{"formula": "defect chalcopyrite CdGa2Te4", "sg": "I-4", "xc": "HSE06+D3", "total magnetic moment [μB per formula unit]": 0.00}
{"formula": "ScTc2", "sg": "Fd-3m", "xc": "DFT (r2SCAN)", "total magnetic moment [μB per formula unit]": 0.00}